{"compound": "B2 CuPd", "space_group": "Pm3̄m", "method": "r2SCAN", "cell volume [Å³]": 26.46, "number of atoms in the cell": 2}